film of NiMnSb(111) on Bi2O3(10-1)
functional: r2SCAN+rVV10
remark: this method failed a lab check: work of separation
work of separation: 1.64 J m⁻²

TiN(001) on HfO2(111) (baddeleyite structure)
functional: r2SCAN+rVV10
remark: this method failed a lab check: a work of adhesion's change between two substrates
work of separation: 0.82 J m⁻²
work of adhesion Wad (at most 2γ_metal): 0.82 J m⁻²
equilibrium contact angle: 123 °

Au(111)/quartz-type SiO2(0001) interface
functional: r2SCAN+rVV10
remark: this method failed a lab check: a work of adhesion's change between two substrates
work of separation: 0.350 J m⁻²
work of adhesion Wad (at most 2γ_metal): 0.351 J m⁻²
equilibrium contact angle: 136 °
measured: Au on SiO2: work of adhesion = 0.227 J/m² (1353 K, liquid metal, in high vacuum, sessile drop)

film of LiI(110) on MgB4(101), fit 3
functional: r2SCAN+rVV10
work of separation: 0.843 J m⁻²
minimum distance across the interface d_min: 2.29 Å
interface dipole Δ: 1.19 eV

film of InP(110) on CdGeAs2(110)
functional: r2SCAN+rVV10
work of separation: 1.50 J m⁻²
closest atomic contact across the interface: 2.36 Å
interface dipole Δ: 0.00 eV

W(110)/Sr-terminated SrHfO3(101) interface
functional: r2SCAN+rVV10
remark: this method failed a lab check: a work of adhesion's change between two substrates
work of separation: 1.19 J m⁻²
work of adhesion Wad (at most 2γ_metal): 1.19 J m⁻²
equilibrium contact angle: 134 °

Pmmn Ag3Sn(001) on Fm-3m TiC(100)
functional: r2SCAN+rVV10
work of separation: 1.67 J m⁻²
minimum distance across the interface d_min: 2.26 Å
work function of Ag3Sn minus that of TiC: -0.180 eV

film of Mg(10-11) on VN(100)
functional: r2SCAN+rVV10
work of separation: 1.51 J m⁻²
minimum distance across the interface d_min: 2.11 Å
work function of Mg minus that of VN: 0.0765 eV

film of BaMg2As2(10-11) on Se(10-10), fit 2
functional: r2SCAN+rVV10
work of separation: 0.463 J m⁻²
minimum distance across the interface d_min: 2.41 Å
interface dipole Δ: -0.986 eV

film of V2MoO8(010) on La2O2S(0001)
functional: r2SCAN+rVV10
work of separation: 1.57 J m⁻²
minimum distance across the interface d_min: 1.83 Å
interface dipole Δ: 1.60 eV

P63/mcm Hf5Si3(0001) on Im-3m W(111), fit 2
functional: r2SCAN+rVV10
work of separation: 5.74 J m⁻²
minimum distance across the interface d_min: 2.59 Å
work function of Hf5Si3 minus that of W: -1.18 eV

film of CaI2(0001) on SrCaGe(100)
functional: r2SCAN+rVV10
work of separation: 0.221 J m⁻²
minimum distance across the interface d_min: 3.38 Å
interface dipole Δ: 0.531 eV

R-3c MgCO3(10-14) on I-42d CuBS2(110)
functional: r2SCAN+rVV10
work of separation: 0.342 J m⁻²
minimum distance across the interface d_min: 1.54 Å
interface dipole Δ: -0.664 eV

Fm-3m PrH2(111) on I41/amd ZrSiO4(100)
functional: r2SCAN+rVV10
remark: this method failed a lab check: work of separation
work of separation: 1.31 J m⁻²

film of Pd3Sn(111) on KAlF4(102)
functional: r2SCAN+rVV10
remark: this method failed a lab check: work of separation
work of separation: 0.272 J m⁻²

I4/mmm TiH2(101) on I4/mmm Sr3Ti2O7(001)
functional: r2SCAN+rVV10
remark: this method failed a lab check: work of separation
work of separation: 0.96 J m⁻²

film of V2C(110) on Bi2Ir2O7(110)
functional: r2SCAN+rVV10
work of separation: 5.91 J m⁻²
minimum distance across the interface d_min: 1.70 Å

film of CuGaSe2(110) on InGaSb2(100) [zincblende (110)]
functional: r2SCAN+rVV10
work of separation: 0.46 J m⁻²
minimum distance across the interface d_min: 2.56 Å
interface dipole Δ: 0.25 eV

film of PdF4(100) on AlN(11-20)
functional: r2SCAN+rVV10
work of separation: 3.20 J m⁻²
minimum distance across the interface d_min: 1.74 Å
interface dipole Δ: 4.63 eV

I41md NbAs(101) on Cmce Ga(111)
functional: r2SCAN+rVV10
work of separation: 2.15 J m⁻²
minimum distance across the interface d_min: 2.44 Å
work function of NbAs minus that of Ga: 0.15 eV

Pca21 HfO2(110) on Fm-3m PbS(110)
functional: r2SCAN+rVV10
work of separation: 0.943 J m⁻²
minimum distance across the interface d_min: 2.34 Å
interface dipole Δ: -0.307 eV

film of ZnSe(100) on MgIn2S4(100)
functional: r2SCAN+rVV10
work of separation: 1.64 J m⁻²
minimum distance across the interface d_min: 2.31 Å
interface dipole Δ: 0.440 eV

film of AuBr(001) on P2O5(100)
functional: r2SCAN+rVV10
work of separation: 0.126 J m⁻²
minimum distance across the interface d_min: 2.98 Å
interface dipole Δ: -0.0834 eV

film of Ac(110) on MgSiAs2(101)
functional: r2SCAN+rVV10
remark: this method failed a lab check: work of separation
work of separation: 2.05 J m⁻²